LaCuOSe(102) contacted by Pd(100) by r2SCAN+rVV10 with HSE06 band edges (remark: this method failed a lab check: a barrier's change between two metals on one substrate) => electron injection barrier 1.91 eV, hole injection barrier 0.718 eV
AlN(10−10) with an Ir(001) overlayer by r2SCAN+rVV10 with HSE06 band edges => electron injection barrier 3.47 eV